First-principles data

compound  symmetry  system  theory  result
Sr2Ir3O8  C2/m  neutral Sr vacancy, Sr-rich  r2SCAN  formation energy before relaxation 7.36 eV; change in total magnetic moment 0.0 μB
FeV3Ti2  R-3m  point defect Va_V[0], V-rich  r2SCAN  formation energy before relaxation 3.10 eV; change in total magnetic moment 0.0 μB
ScBi3S6  R-3  point defect Va_S[0], Wyckoff position 18f (0.03, 0.19, 0.88), in the S-rich limit  r2SCAN+rVV10  formation energy before relaxation 2.90 eV; change in total magnetic moment 0.0 μB
WLu6O12  R-3  point defect Va_Lu[0], Lu-rich  r2SCAN  formation energy before relaxation 15.13 eV; change in total magnetic moment 1 μB
Ta2Zn3O8  C2/c  point defect Va_Ta[0], Ta-rich  r2SCAN  formation energy before relaxation 19.08 eV; change in total magnetic moment 1 μB
InAuSr  Pnma  point defect Va_Sr[0], Sr-rich  r2SCAN  formation energy before relaxation 2.62 eV
TiCu4S4  I-42m  point defect Va_S[0], S-rich  r2SCAN  formation energy before relaxation 4.65 eV; change in total magnetic moment 0.0 μB
Mg2C (dimagnesium carbide)  Fm-3m  point defect Va_C[0], C-rich  r2SCAN  formation energy before relaxation 2.80 eV